Formula  Symmetry  System  Theory  Remark  Result
Tl2CeNdS4  #10  -  r2SCAN+rVV10  4f levels left out  E_hull 0.0 meV per atom; ρ_calc 6.11 g cm⁻³; net magnetisation (Nd-4f moments not included) 0.00 μB per formula unit
Zr8Mn  #139  -  r²SCAN  -  nearest-neighbour spacing d(Zr–Zr) 3.13 Å; nearest-neighbour bond length d(Zr–Mn) 3.14 Å
Sc3ZnC4  #71  -  r²SCAN  -  average Bader volume per Sc atom 9.8 Å^3; average Bader volume per Zn atom 13.1 Å^3; average Bader volume per C atom 12.7 Å^3
ZnGeP0.5As1.5  #122  chemically disordered alloy  HSE  -  computed band gap in the presence of spin-orbit coupling 1.28 eV